First-principles data

| compound | symmetry | functional | result |
|---|---|---|---|
| ordered MgP0.5As1.5 | Cmc21, #36 | GGA-PBEsol | unit-cell volume (24 atoms) 582.1 Å³ |
| Ca3AsBr3 | Pm-3m, #221 | LDA | unit-cell volume 191.5 Å³; number of atoms in the cell 7 |
| IrTe3 | Im-3, #204 | r²SCAN+rVV10 | unit-cell volume (32 atoms) 889.6 Å³ |
| Fr2MnI5 | I4mm | r²SCAN+U+rVV10 | unit-cell volume (16 atoms) 760.6 Å³ |